{"compound": "Bi11 Lu1 O42 Te4 W4", "space_group": "P1", "method": "r²SCAN+U", "remark": "the crystal is unstable", "decomposition energy per O₂ released [eV per molecule]": 0.77}
{"compound": "Ca1 Hf1 O7 Ti2", "space_group": "P-1", "method": "r2SCAN", "conduction-band effective mass 6° off the bc-plane normal [m_e]": 4.5, "conduction-band effective mass along b [m_e]": 6.2}
{"compound": "PbCo2V2O8", "space_group": "I41cd", "method": "r²SCAN+U", "electron DOS effective mass [m_e]": 7.6, "effective density of states in the conduction band at 300 K [cm^-3]": 5.2e+20, "splitting between the lowest CB and the next like-spin CB [eV]": 0.00, "effective mass (holes) [m_e]": 9.7, "density-of-states mass m_d* for holes [m_e]": 7.8, "N_v at 300 K [cm^-3]": 5.4e+20}
{"compound": "Mn1 S8 Zr4", "space_group": "R-3m", "method": "r2SCAN", "PDOS(E_F) of manganese 3d orbitals per eV per atom of Mn": 0.17, "PDOS(E_F) of zirconium 4d orbitals per eV per atom of Zr": 0.74, "PDOS(E_F) of sulfur 3p orbitals per eV per atom of S": 0.088}
{"compound": "Ga2 In5 Sn2", "space_group": "C2/m", "method": "r2SCAN", "product of resistivity and electron mean free path along the least favourable axis [×10⁻¹⁶ Ω m²]": 20.0}
{"compound": "Al5 As3 S3", "space_group": "Pmm2", "system": "S self-interstitial (Sᵢ), in the growth that favours it most", "method": "r²SCAN with HSE06 band edges", "remark": "further charges may be stable", "formation energy (charge 0, Fermi level at VBM) [eV]": 2.49, "formation energy (charge -1, Fermi level at VBM) [eV]": 5.02, "formation energy (charge -2, Fermi level at VBM) [eV]": 6.26}
{"compound": "amorphous HfSiO4", "system": "interstitial B, mean over sites", "method": "HSE06", "remark": "this method missed its lab check; a learned potential made the glass; often inside a band", "vertical transition level (+1 → +2) relative to the valence band maximum [eV]": 0.31, "vertical transition level (+1 → +2), depth below the conduction band minimum [eV]": 5.63}
{"compound": "Cd3Se2S", "space_group": "Cc", "method": "r²SCAN+rVV10", "c_V(298 K) [J/(g K)]": 0.270}
{"compound": "GaRuO4", "space_group": "P21212", "method": "HSE06", "E_f [eV atom⁻¹]": -1.30}
{"compound": "CsKTi2O12I2", "space_group": "C2", "system": "+2.4% biaxial strain in the (001) plane, other dimensions held", "method": "HSE06", "computed E_gap [eV]": 3.63}
{"compound": "CdSe(110) [F-43m]/InGaSb₂(112) [P-4m2] [zincblende (110)], lattice match 2", "method": "HSE06", "remark": "not checked against measurements", "E_v(CdSe) - E_v(InGaSb₂) [eV]": -1.51, "E_c(CdSe) - E_c(InGaSb₂) [eV]": -0.24}
{"compound": "Ni2 P1 Si1", "space_group": "Pmmn", "method": "r2SCAN", "d_NN(Ni–P) [Å]": 2.28, "d_NN(Ni–Si) [Å]": 2.36}
{"compound": "Ca1 Pd1 Te1", "space_group": "P6₃/mmc", "method": "r²SCAN + spin-orbit coupling", "remark": "The undoped crystal's own electrons and holes change the coefficient by 10 μV/K or more up to 10¹⁸ per cm³ at 300 K, up to 10¹⁹ at 600 K and up to 10²⁰ at 900 K, and the second set's often at heavier doping and lower temperature too. Those values hang on the gap, and on giving electrons and holes the same relaxation time. r2SCAN usually makes a gap too narrow. HSE06 gives these bands a gap of 0.14 eV", "undoped thermopower at 300 K with ∇T along a [μV/K]": -37, "undoped thermopower at 600 K with ∇T along a [μV/K]": 38, "undoped thermopower at 900 K with ∇T along a [μV/K]": 70, "intrinsic Seebeck coefficient along the c axis at 300 K [μV/K]": 16, "intrinsic Seebeck coefficient along the c axis at 600 K [μV/K]": -91, "intrinsic Seebeck coefficient along the c axis at 900 K [μV/K]": -132}
{"compound": "ordered Sr₀.₇₅Ca₀.₂₅S", "space_group": "Cmmm", "method": "r²SCAN+rVV10", "remark": "without LO-TO splitting", "highest Γ-point phonon frequency [cm^-1]": 267}
{"compound": "Ce2 Cr1 K2 Se6", "space_group": "C2/m", "method": "r²SCAN+rVV10", "magnetization M [Bohr magnetons per atom]": 0.36}
{"compound": "Au2 Cu1 Sn4", "space_group": "C2/m", "system": "neutral Sn-site vacancy (V_Sn) (5-fold site), 28-atom cell", "method": "r²SCAN+SOC", "near-Fermi-level density of states (DOS, window half-width ≈ 0.4 eV) [states/eV per atom]": 0.386}
{"compound": "amorphous tantalum aluminum zirconium oxide (Al/(Ta+Al+Zr) = 0.27, Zr/(Ta+Al+Zr) = 0.08)", "method": "r²SCAN+rVV10", "remark": "a learned potential made the glass; this method failed its lab check; its conductivities tend to be low", "κ at 300 K in the Allen-Feldman model [W/(m K)]": 0.671, "thermal diffusivity (300 K) [mm²/s]": 0.308}
{"compound": "Ba2Sr2Au3", "space_group": "I213", "method": "r2SCAN", "zz component of the Ba electric-field-gradient tensor in its principal axis system [×10²¹ V/m²]": -4.64, "η_Q(Ba)": 0.00, "modulus of the barium nuclear quadrupole coupling e²Qq/h [MHz]": 26.5, "highest NQR transition frequency for Ba [MHz]": 13.2, "zz component of the Sr electric-field-gradient tensor in its principal axis system [×10²¹ V/m²]": -0.76, "η_Q(Sr)": 0.00}
{"compound": "Ag1 F12 Nb2", "space_group": "P-1", "method": "r²SCAN+rVV10", "energy above the convex hull [meV atom⁻¹]": 0.0, "cohesive energy [eV atom⁻¹]": 4.78, "theoretical density [g/cm^3]": 4.14}
{"compound": "As1 Ga1 Se1 Si1", "space_group": "P3m1", "method": "r²SCAN+rVV10 and r²SCAN", "wavenumber of the most intense Raman band [cm^-1]": 145, "area percentage of the strongest Raman peak": 58, "Raman scattering efficiency S of the strongest mode [×10⁻⁹ per cm per sr]": 4700, "total Raman scattering efficiency S [×10⁻⁹ per cm per sr]": 8200, "isotropic average of the electronic dielectric tensor": 8.16}
{"compound": "ordered Si₀.₅Ge₀.₅O₂", "space_group": "Cc", "method": "rigid-ion Morse (force field)", "remark": "doubtful", "volume [A^3/atom]": 18.9}
{"compound": "WSi2C3", "space_group": "I-4m2", "system": "(100) surface, 4.7 Å film", "method": "r2SCAN", "avg. NN distance r_NN [Å]": 1.851, "z_max − z_min of the slab's atomic positions [Å]": 3.302, "closest atom–atom distance [Å]": 1.775}
{"compound": "Ca2 N1 P1 Sr1", "space_group": "P4/mmm", "system": "electron carriers", "method": "r²SCAN + spin-orbit coupling", "remark": "The undoped crystal's own electrons and holes change the coefficient by 10 μV/K or more up to 10¹⁸ per cm³ at 900 K, and the second set's often at heavier doping and lower temperature too. Those values hang on the gap, and on giving electrons and holes the same relaxation time. r2SCAN usually makes a gap too narrow. HSE06 gives these bands a gap of 1.17 eV", "thermopower S with 1e+18 carriers/cm³ at 300 K [μV/K]": -370, "thermopower S with 1e+19 carriers/cm³ at 300 K [μV/K]": -184, "thermopower S with 1e+20 carriers/cm³ at 300 K [μV/K]": -59}
{"compound": "Au4 Ga3 La2 Zn1", "space_group": "P-4m2", "method": "r2SCAN", "shear elastic modulus [GPa]": 29.7, "elastic modulus [GPa]": 81.1, "transverse contraction ratio": 0.37, "theoretical density [g/cm^3]": 10.7, "bulk modulus [GPa]": 101, "universal elastic anisotropy index": 0.71}
{"compound": "chromium trifluoride (CrF₃)", "space_group": "R-3c", "method": "r²SCAN+U", "shear elastic modulus [GPa]": 47, "elastic modulus [GPa]": 105}
{"compound": "Dy2CO", "space_group": "I41/amd", "system": "(105) surface", "method": "r2SCAN", "E_vac − E_F [eV]": 2.59}
{"compound": "zinc-blende indium(III) antimonide", "space_group": "F-43m", "method": "LAK", "aggregate shear modulus [GPa]": 22.0, "isotropic Young's modulus [GPa]": 55.1, "isotropic Poisson ratio ν": 0.253, "C11 [GPa]": 56.6, "C12 [GPa]": 27.4, "C13 [GPa]": 27.4, "measured": "shear modulus = 24.2 GPa (zincblende, isotropic polycrystal average), Young's modulus = 61.9 GPa (zincblende, isotropic polycrystal average), Poisson's ratio = 0.27 (sphalerite), C11 = 66.69 GPa (300 K, ultrasound), C12 = 36.5 GPa (cubic)"}
{"compound": "Mg3VO4", "space_group": "P2/c", "method": "HSE06", "computed E_gap [eV]": 3.38}
{"compound": "ordered W₀.₇₅Mo₀.₂₅Te₁.₅Se₀.₅", "space_group": "P-6m2", "method": "r²SCAN+rVV10", "mean Bader effective charge Q_B of W [e]": 0.88, "mean Bader effective charge Q_B of Mo [e]": 0.65, "mean Bader effective charge Q_B of Te [e]": -0.34, "mean Bader effective charge Q_B of Se [e]": -0.62}
{"compound": "CaNb2S4", "space_group": "Pbcm", "method": "r2SCAN", "shear elastic modulus [GPa]": 46.9, "elastic modulus [GPa]": 119, "transverse contraction ratio": 0.27, "theoretical density [g/cm^3]": 4.19, "bulk modulus [GPa]": 86.4, "universal elastic anisotropy index": 0.69}
{"compound": "K2Y4Sn2S11", "space_group": "P4/ncc", "method": "r²SCAN+rVV10", "average volume of potassium atoms by Bader partitioning [Å3]": 22.8, "average volume of yttrium atoms by Bader partitioning [Å3]": 14.3, "average volume of tin atoms by Bader partitioning [Å3]": 18.7, "average volume of sulfur atoms by Bader partitioning [Å3]": 33.7}
{"compound": "Mn1 O9 Sr3 Ti2", "space_group": "P-3m1", "system": "at 300 K", "method": "r²SCAN+U", "cubic anharmonic force as a percentage of the harmonic force at classical thermal displacements": 13, "percentage of the inverse lifetime of heat-carrying phonons due to four-phonon collisions": 14, "percent of lattice heat conduction due to interband phonon tunneling": 16}